Computed values

[PET-OMAD-S (machine-learned potential)] CdSeSnTe (space group R3m): conventional cell volume (hexagonal axes) = 415.4 Å³, number of atoms in the cell = 12
[DFT (PBE)] Ni₃Pd₂PtSi₃ (space group Amm2): conventional cell volume = 230.8 Å³, number of formula units Z = 2
[DFT (PBEsol)] NSi₂SrZn₂ (space group Fmmm): volume of the conventional unit cell = 403.5 Å³, number of formula units Z = 4
[vdW-DF-cx] O₄PbZr (space group Cmmm): cell volume = 166.0 Å³, number of formula units Z = 2
[DFT (r2SCAN)] Y6Cu6TeSe2 (space group P-62m): unit-cell volume (Z = 1) = 330.2 Å³
[DFT (PBEsol)] AlAsIn₃P₃ (space group Cm): conventional cell volume = 394.1 Å³, number of formula units Z = 2
[DFT (PBEsol)] AsBiLaLu (space group R3m): conventional cell volume (hexagonal axes, 12 atoms) = 340.6 Å³
[PET-OMAD-S (machine-learned potential)] AgCl₅Li₄ (space group R-3m): conventional cell volume (hexagonal axes, 30 atoms) = 513.1 Å³, volume per atom = 17.10 Å³